Calculated properties

Within r2SCAN with the gap of HSE06, with independent particles, Cs4Dy3BiSe2S6 (space group #166) is found to have a film's extinction coefficient k at 193 nm of 1.30 and a film's refractive index n at 193 nm of 2.18.
Y2CuAu (space group #11) was studied in DFT (r2SCAN), where its states at the Fermi level equals 0.74 per eV per atom.
Within r2SCAN with spin–orbit coupling, electrons as charge carriers in RbGeBr3 (rubidium germanium tribromide) (space group #33) is found to have a highest power factor over relaxation time (with a coefficient of at least 100 microvolt per K, 300 K) of 12 ×10¹⁰ W/(m K² s).
SrCoAs2O7 (space group #14) was studied in r2SCAN+U and HSE06, where its static dielectric constant equals 7.9.
A missing oxygen atom in Ag2SeO3 (silver(I) selenite) (space group #14) (crystallographic site 4e, x/a = 0.31, y/b = 0.22, z/c = 0.81) was studied in r2SCAN with HSE06 band edges (remark: further charges may be stable; From another starting structure this defect rearranged the whole cell, so a lower form exists, its energies are upper limits, and its levels may be wrong), where its transition level above valence band (+2/+1) equals 1.03 eV, its transition level below conduction band (+2/+1) equals 2.32 eV, its transition level above valence band (+1/0) equals 1.47 eV and its transition level below conduction band (+1/0) equals 1.88 eV.
Within PET-MAD-S 1.6 (machine-learned potential), Ag3PtGa3Ge2 (space group #189) is found to have a lowest optical phonon at the zone centre (negative if imaginary) of 23.39 cm⁻¹.
Within G0W0 with the Bethe-Salpeter equation (from r2SCAN), LuPaO4 (space group P4/mmm) is found to have an energy of the lowest direct exciton by G0W0 and the Bethe-Salpeter equation of 4.84 eV and a theoretical binding energy of the exciton that the optical gap counts of 0.37 eV.
C4H5N3O5 (space group #2) was studied in r2SCAN+rVV10 shifted to the HSE06 gap, where its onset of direct absorption at 1 per μm equals 3.67 eV, its theoretical onset above band gap equals 0.06 eV, its onset of direct absorption at 10 per μm equals 3.72 eV, its direct absorption at 589 nm equals 0.00 per μm and its efficiency of an ideal solar cell 0.5 μm thick by direct absorption equals 0.6 %.
Within DFT (r2SCAN), RuSbO4 (space group #14) (temp. 600 K) is found to have a frequency below which heat is carried (50%) of 101 cm-1 and a frequency below which heat is carried (90%) of 228 cm-1.
Within hybrid DFT (HSE06), magnesium replacing aluminum in a-Al25Hf12.5O62.5 (at.%) (average over sites) (remark: this method failed its lab check; a learned potential made the glass) is found to have a transition level above valence band (0/-1) of 1.02 eV and a transition level below conduction band (0/-1) of 4.71 eV.
Sulfur replacing nitrogen in WN2 (tungsten dinitride) (space group #227) (in equilibrium with the host's decomposition products) was studied in r2SCAN with HSE06 band edges (remark: further charges may be stable), where its formation energy with Fermi level in mid gap equals 0.16 eV.
Within DFT (r2SCAN), CeRu2CP (space group #63) is found to have a mean Bader charge (Ce) of 1.65 e, a mean Bader charge (Ru) of 0.03 e, a mean Bader charge (C) of -1.11 e and a mean Bader charge (P) of -0.61 e.
Hf2TiN (space group #194) was studied in DFT (r2SCAN), where its root-mean-square Fermi velocity equals 2.90 10⁵ m/s, its plasma frequency along a equals 3.61 eV, its plasma frequency along b equals 3.61 eV and its plasma frequency along c equals 2.93 eV.
Ca3GaAlSn2 (space group #44) was studied in DFT (r2SCAN), where its bulk modulus equals 45 GPa.
Nb3Ge(100) [Pm-3n]/Ba3GeO(010) [Pnma] was studied in r2SCAN+rVV10, where its shortest distance across equals 2.01 Å and its interface dipole equals 2.16 eV.
Within DFT (PBEsol), La5Ge3 (space group #193) is found to have a lattice constant a of 8.920 Å and a lattice constant c of 6.756 Å. In the lab, it shows a = 8.96, c = 6.8 Å (hexagonal).
Within DFT (r2SCAN), the (001) surface of PbZr3O8 (space group #121) (terminated by 2 O, with 2 Zr beneath and, on the other side, terminated by 2 O, with PbZr beneath) is found to have a mean surface energy of 1.15 J/m², a filled surface states above valence top of 0.57 eV, an empty surface states below conduction bottom of 0.44 eV and a mean tensile surface stress averaged over directions of 2.4 N/m.
Within DFT (r2SCAN), the (111) surface of CsCl-type VFe (terminated by a half layer of V, with Fe beneath) is found to have a work function of 3.91 eV.
In2AlAs2Sb (space group #164) was studied in AM05, where its density of states within about 0.2 eV of the Fermi level equals 0.470 states/eV per atom.
Sr2ScAlO5 (space group #36) (temp. 300 K) was studied in DFT (r2SCAN), where its median free path (heat carriers) equals 22 nm, its median speed (heat carriers) equals 2.9 km/s and its median lifetime (heat carriers) equals 7.6 ps.
SnZrCl6 (space group #148) (uniaxial strain ∥ [0001]: -0.8%) was studied in DFT (r2SCAN), where its lowest optical phonon at the zone centre (negative if imaginary) equals 42.24 cm⁻¹.
Hf2ZrRhAu2Al3 (space group #38) was studied in DFT (r2SCAN), where its volume equals 17.8 Å³ per atom.
Within DFT (r2SCAN), Pr2Ni12P7 (space group P-6) is found to have an elastic constant (C11) of 290 GPa, an elastic constant (C12) of 132 GPa, an elastic constant (C13) of 113 GPa, an elastic constant (C33) of 267 GPa and an elastic constant (C44) of 71.8 GPa.
Within DFT (r2SCAN), Sc2Al3Si2 (space group C2/m) is found to have a bulk modulus of 102 GPa.
Mg2Si2AsP3 (space group #5) was studied in DFT (PBEsol) (remark: doubtful), where its static dielectric constant equals 11.7.
Within r2SCAN+rVV10, C17H23Cl2N3O2Zn (space group #1) is found to have an elastic constant (C11) of 23.6 GPa, an elastic constant (C12) of 8.6 GPa, an elastic constant (C13) of 7.0 GPa, an elastic constant (C22) of 18.6 GPa, an elastic constant (C23) of 7.2 GPa and an elastic constant (C33) of 15.3 GPa.
Within hybrid DFT (HSE06), F on S's site in MgS (space group F-43m) is found to have a transition level above valence band (+1/0) of 3.62 eV, a transition level below conduction band (+1/0) of 0.91 eV, a transition level above valence band (0/-1) of 3.73 eV and a transition level below conduction band (0/-1) of 0.80 eV.
Within HSE06 with spin–orbit coupling, hole carriers in Sr2Bi (space group #139) is found to have a highest power factor over relaxation time (300 K) of 4.0 ×10¹⁰ W/(m K² s), a highest power factor over relaxation time (600 K) of 5.0 ×10¹⁰ W/(m K² s) and a highest power factor over relaxation time (900 K) of 4.7 ×10¹⁰ W/(m K² s).
Within hybrid DFT (HSE06), Cs4AsH (space group #15) is found to have a theoretical least direct gap of 1.32 eV and a theoretical band gap with spin-orbit coupling of 1.21 eV.
Within MS1, Ca5Bi2O2 (space group P4/mmm) is found to have a volume of 24.7 Å³ per atom.
Within DFT (r2SCAN), Ba4CaMg5 (space group #123) is found to have a volume of 39.7 Å³ per atom.
Li8NbO6 (space group #2) (temp. 300 K) was studied in DFT (r2SCAN), where its lattice thermal conductivity equals 4.2 W/(m K), its isotopically pure lattice thermal conductivity equals 4.2 W/(m K), its lattice thermal conductivity in 100 nm grains equals 3.4 W/(m K), its lattice thermal diffusivity equals 1.2 mm²/s, its isochoric heat capacity equals 3.46 MJ/(m³ K) and its heat capacity weighted anharmonic linewidth percent of frequency equals 4.9.